DFT results

rock-salt LaTe | r2SCAN+rVV10 | Te 5p-band center vs. E$_F$ (occupied states): -4.02 eV
AgGa$_2$Se$_4$ [P$\bar{4}$2m, no. 111] | r2SCAN+rVV10 | Se 4p-band center vs. E$_F$ (occupied states): -2.71 eV
InSb$_2$Se [P2$_1$/m, no. 11] | r2SCAN+rVV10 | Sb 5p-band center vs. E$_F$ (occupied states): -3.11 eV | electron occupation of the 4p subshell per selenium atom: 4.5 | Se 4p-band center vs. E$_F$ (occupied states): -3.04 eV
La$_6$As$_2$P$_3$Te [C2/m, no. 12] | r2SCAN+rVV10 | Te 5p-band center vs. E$_F$ (occupied states): -3.49 eV
Sn$_2$TeSe [R$\bar{3}$m, no. 166] | r2SCAN+rVV10 | Te 5p-band center vs. E$_F$ (occupied states): -3.38 eV | electron occupation of the 4p subshell per selenium atom: 4.5 | Se 4p-band center vs. E$_F$ (occupied states): -3.73 eV
La$_8$GeAs$_3$Te$_4$ [R$\bar{3}$m, no. 166] | r2SCAN+rVV10 | Te 5s-band center vs. E$_F$ (occupied states): -11.88 eV | electron occupation of the 5p subshell per tellurium atom: 4.4 | Te 5p-band center vs. E$_F$ (occupied states): -3.61 eV
Ti2PbC [P63/mmc] | DFT (r2SCAN) | C 2p-band center vs. E$_F$ (occupied states): -3.80 eV
La$_6$AsP$_3$S$_2$ [C2/m, no. 12] | r2SCAN+rVV10 | As 4p-band center vs. E$_F$ (occupied states): -2.29 eV | electron occupation of the 3p subshell per phosphorus atom: 3.8 | P 3p-band center vs. E$_F$ (occupied states): -2.47 eV | electron occupation of the 3p subshell per sulfur atom: 4.6 | S 3p-band center vs. E$_F$ (occupied states): -4.26 eV
SrSnTe$_3$ [Pnma, no. 62] | r2SCAN+rVV10 | Te 5p-band center vs. E$_F$ (occupied states): -2.23 eV
La$_6$SbAs$_2$P$_3$ [C2/m, no. 12] | r2SCAN+rVV10 | P 3p-band center vs. E$_F$ (occupied states): -1.74 eV